Simulation summary

formula	space group	case	method	D(E) averaged from about 0.4 eV below to about 0.4 eV above E_F [states/eV per atom]	energy difference ΔE with respect to the unstrained lattice [meV atom⁻¹]	direction-averaged in-plane stress σ_ip (positive for tension) [GPa]
AlPt2	Pmma	(001) biaxial strain, ε_∥ = +3%, ε_⊥ = 0	PBEsol	0.279	38.94	13.19